- Tl2FePuO8 (P-1): r²SCAN shifted to the HSE06 gap zero-frequency electronic refractive index 2.55, ion-clamped dielectric constant 6.53, optical constant n at 589 nm 2.78, static electronic birefringence 0.636, 589 nm birefringence 0.891, absorption threshold for vertical transitions at α = 1 μm⁻¹ 1.57 eV
- AgVO3 (P21/m): r²SCAN shifted to the HSE06 gap zero-frequency electronic refractive index 2.23, ion-clamped dielectric constant 4.99, optical constant n at 589 nm 2.38, static electronic birefringence 0.347, 589 nm birefringence 0.464, Abbe number V_d 9.4